Simulation summary

According to PBE+D3(BJ), zinc-blende InSb (F-43m) has a conventional cell volume (8 atoms) of 283.7 Å³.
At the DFT (PBEsol) level, Au3Cu3Sn5Bi (P3m1) shows a volume of the unit cell of 250.0 Å³, a number of formula units Z of 1 and a volume per atom of 20.84 Å³.
According to SCAN, cubic VTaMnGe (F-43m, no. 216) (remark: doubtful: a missing or small moment may come from starting with too little spin, or none) has a unit cell volume (16 atoms) of 218.9 Å³.
According to PET-MAD-S 1.6 (machine-learned potential), CdHgSe2 (P3m1) has a unit cell volume of 117.3 Å³ and a number of formula units Z of 1.
At the r²SCAN+rVV10 level, WSi7Se8S7F (P1) shows a conventional cell volume (Z = 1) of 584.6 Å³.
At the DFT (PBEsol) level, orthorhombic SrMnRhAs2 (F222, no. 22) shows a unit cell volume (20 atoms) of 381.3 Å³.
At the PBE+D3(BJ) level, CsCl-type CaTl shows a conventional cell volume of 56.33 Å³ and a number of formula units Z of 1.
At the r²SCAN+D3(BJ) level, orthorhombic BiNbO4 (Pbcn, no. 60) shows a unit cell volume of 337.0 Å³ and a number of atoms in the cell of 24.